| crystal | symmetry | functional | result | experimental value |
|---|---|---|---|---|
| TiMo3 | P4/mmm | r2SCAN | volume per atom 15.6 Å³ per atom | - |
| Te2Se | C2 | optB86b-vdW | computed band gap Eg 0.13 eV | - |
| cubic perovskite RbPaO3 | - | r2SCAN | theoretical density 7.19 g cm⁻³; cohesion energy 6.49 eV per atom | - |
| CoMnFe2O6 | R3 | r2SCAN+U | volume per atom 9.9 Å³ per atom | - |
| Cs2KAlF6 | P1 | r2SCAN | computed band gap Eg 7.15 eV | - |
| MnF2 | Fm-3m | r2SCAN+U | theoretical density 4.45 g cm⁻³; energy relative to competing phases 27 meV atom⁻¹ | MnF2 (P42/mnm): density = 3.891 g/cm³ (298 K) |
| Li2AlMoO4 | P2/c | r2SCAN+U | theoretical density 4.56 g cm⁻³; energy relative to competing phases 14 meV atom⁻¹ | - |
| Rb2Au2Cd | P4/mbm | r2SCAN | magnetic moment 0.00 μ_B/atom | - |